| Crystal | Symmetry | Case | Theory | Remark | Result | lab value |
|---|---|---|---|---|---|---|
| PaSc2Na2S6 | C2/m | - | r2SCAN meta-GGA | - | saturation magnetisation μ_0M_s 0.045 T | - |
| NbCrF6 | P4/mmm | spins ferromagnetic | DFT-LDA | doubtful: it includes the strain energy of another functional's geometry | formation energy from the elements -2.76 eV atom⁻¹ | - |
| VInO4-V | - | - | r2SCAN meta-GGA | - | In-site Vzz -7.44 ×10²¹ V/m²; asymmetry parameter of the electric field gradient at In 0.82; In quadrupolar coupling constant CQ (absolute value) 139 MHz; position of the highest-frequency peak in the indium NQR spectrum 21.8 MHz; V-site Vzz -3.64 ×10²¹ V/m²; asymmetry parameter of the electric field gradient at V 0.59 | - |
| AuAg2Pd | I4/mmm | - | r2SCAN meta-GGA | - | Pd 4d PDOS at EF (states/eV/Pd atom) 0.23; Ag 4d PDOS at EF (states/eV/Ag atom) 0.061; Au 5d PDOS at EF (states/eV/Au atom) 0.055 | - |
| Lu2Co(SO4)2(TeO3)2 | P-1 | - | r²SCAN+U | - | Weiss temperature θW -2.6 K | - |
| NbNaRb2Te4 | I-42m | - | r²SCAN+rVV10 | - | valence-band separation Ev1 − Ev2 0.00 eV | - |
| TaFeO4 | P21/c | - | r²SCAN+U+rVV10 | - | formation energy from the elements -2.48 eV atom⁻¹ | - |
| MnNa3Cl6 | P21/c | - | r²SCAN+U | - | V/N 22.8 Å3/atom | - |
| hexagonal V2AlC (0001) on hexagonal MoSe2 (0001) | - | - | r²SCAN+rVV10 | this method failed a lab check: work of separation | ideal work of separation (W_sep) 1.79 J/m2 | - |
| NiNb4 | Fmmm | - | r2SCAN meta-GGA | - | 44 component of the elastic stiffness tensor in Voigt notation 58.1 GPa; 55 component of the elastic stiffness tensor in Voigt notation 57.7 GPa; 66 component of the elastic stiffness tensor in Voigt notation 41.7 GPa | - |
| RhNiCoV | Pmmm | - | r²SCAN+SOC | - | orbital contribution to the V magnetic moment with spins oriented along the a axis -0.009 μB; orbital contribution to the Co magnetic moment with spins oriented along the a axis 0.057 μB; orbital contribution to the Ni magnetic moment with spins oriented along the a axis 0.014 μB; orbital moment μL of V for b-axis magnetisation -0.016 μB; orbital moment μL of Co for b-axis magnetisation 0.061 μB | - |
| TiP4 | C2/c | - | r2SCAN meta-GGA | - | 11 component of the elastic stiffness tensor in Voigt notation 221 GPa; 12 component of the elastic stiffness tensor in Voigt notation 81.2 GPa; 13 component of the elastic stiffness tensor in Voigt notation 30.7 GPa; 22 component of the elastic stiffness tensor in Voigt notation 181 GPa; 23 component of the elastic stiffness tensor in Voigt notation 23.9 GPa; 33 component of the elastic stiffness tensor in Voigt notation 199 GPa | - |
| Fm-3m Au(100) on F-43m CdSe(100), fit 3 | - | - | r²SCAN+rVV10 | this method failed a lab check: work of separation | ideal work of separation (W_sep) 1.22 J/m2 | - |
| ReAg2CsBr8 | P-1 | - | r²SCAN+rVV10 | - | Cs-site Vzz -4.81 ×10²¹ V/m²; asymmetry parameter of the electric field gradient at Cs 0.79; Cs quadrupolar coupling constant CQ (absolute value) 0.399 MHz; position of the highest-frequency peak in the cesium NQR spectrum 0.080 MHz; Ag-site Vzz -3.87 ×10²¹ V/m²; asymmetry parameter of the electric field gradient at Ag 0.36 | - |
| SnCs2Cl2I2 | I4/mmm | - | r2SCAN meta-GGA | - | V/N 43.0 Å3/atom | - |
| Ga2Co3V2 | R-3m | - | r2SCAN meta-GGA | - | C_abs/V of a small sphere in water (400–700 nm) 7.0 μm²/μm³; C_abs/V of a small sphere in water (700–1350 nm) 3.1 μm²/μm³ | - |
| Co5Si3 | P63/mcm | - | r2SCAN meta-GGA | - | bulk modulus K 197 GPa | - |
| Zn2Si2AsP3 | C2 | - | r2SCAN meta-GGA | - | k²_max (thickness-shear mode) 0.1 %; largest effective transverse piezoelectric coefficient of a clamped film 0.11 C/m²; (e31,f²/ε)_max 0.1 GPa | - |
| V4CAs2N | P-3m1 | - | r2SCAN meta-GGA | - | V 3d PDOS at EF (states/eV/V atom) 1.14; C 2p PDOS at EF (states/eV/C atom) 0.064; As 4s PDOS at EF (states/eV/As atom) 0.014; As 4p PDOS at EF (states/eV/As atom) 0.18; N 2p PDOS at EF (states/eV/N atom) 0.13 | - |
| YPd6Sn | P4/mmm | - | r2SCAN meta-GGA | - | bulk modulus K 151 GPa | - |
| WCrAlO6 | P-31c | - | r²SCAN+U | - | largest sphere-integrated spin magnetisation 2.48 μB; energy of the lowest competing magnetic order relative to the lowest altermagnetic order -0.2 meV per magnetic atom | - |
| HfTaFe | I4mm | - | r2SCAN meta-GGA | - | Curie temperature (Tc) 446 K; mean-field critical temperature 574 K; Weiss temperature θW 574 K; spin wave (SW) bandwidth WSW 515 meV | - |
| cubic TiC | - | - | DFT (PBEsol) | - | bulk modulus K 268 GPa | bulk modulus 242 GPa (rock-salt) |
| Cu6Eu2P5 | I4/mmm | - | r2SCAN meta-GGA | - | pressure coefficient dω/dp of the highest optical phonon 8.6 cm-1/GPa; Grüneisen parameter of the highest-frequency mode 2.50; minimum phonon Gruneisen parameter with a low-frequency cutoff of 50 cm-1 1.8; bulk modulus B 105 GPa | - |
| InAuBa2O4 | P4/mmm | electrons in the conduction band | HSE06+SOC | - | maximum power factor per unit relaxation time (PF/τ) at 300 K 12 ×10¹⁰ W/(m K² s); maximum power factor per unit relaxation time (PF/τ) at 600 K 30 ×10¹⁰ W/(m K² s); maximum power factor per unit relaxation time (PF/τ) at 900 K 49 ×10¹⁰ W/(m K² s) | - |
| AgTi2 | I4/mmm | -2.25% uniaxial strain along [001] | PBEsol+DMFT | - | largest local d moment surviving at long times in the paramagnet 0.105 μB; instantaneous d-shell moment (maximum over sites) 1.679 μB; quasiparticle mass enhancement 1.167 | - |
| Pb2S3 | R-3m | - | rVV10 | - | lowest optical-branch frequency at the BZ center (negative for an imaginary mode) 37.55 cm-1 | - |
| Pd2RbF5 | Imma | at 300 K | r2SCAN meta-GGA | - | cubic-to-harmonic force ratio in percent at classical thermal displacements 23; percentage contribution of four-phonon processes to the scattering of heat-carrying phonons 30; wave-like tunneling share of κL in percent 30 | - |
| InAu3Ba | Cmcm | - | r2SCAN meta-GGA | - | ħω_p 3.75 eV; square root of the mean-square Fermi velocity 6.18 ×10⁵ m/s; figure of merit ρ0λ 24.5 ×10⁻¹⁶ Ω m²; lowest plasma frequency ωp 3.13 eV; maximum plasma energy ħω_p 4.29 eV; ρλ product along the best axis 18.7 ×10⁻¹⁶ Ω m² | - |
| Sn4Ag3ScSr2 | P-4m2 | - | r2SCAN meta-GGA | - | ε2 at 3 eV excluding the intraband (Drude) term 12; ε2 at 5 eV excluding the intraband (Drude) term 5.2 | - |
| CoHfSi | Pnma | (0 1 0) facet, 5.7 Å film | DFT-LDA | - | density of electronic states g(E) within roughly 0.2 eV on either side of the Fermi level 0.670 states/eV per atom | - |
| Ga5MnTi2 | P4/mmm | - | DFT (PBEsol) | - | max. atomic moment 1.60 μB; saturation magnetisation μ_0M_s 0.00 T; magnitude of the spin polarization at the Fermi level 0.00 %; energy gain of the FM state over the most stable alternative spin configuration -9 meV per magnetic atom | - |